Computed values

We ran r2SCAN+U on MgFe₂PdO₆ [Pna2₁] and found that its unit cell volume (40 atoms) is 441.6 Å³.
We ran GGA-PBEsol on ordered Hf₀.₅Ti₀.₅B [Pmc2₁] and found that its unit cell volume is 92.67 Å³, its number of atoms in the cell is 8 and its volume per atom is 11.58 Å³.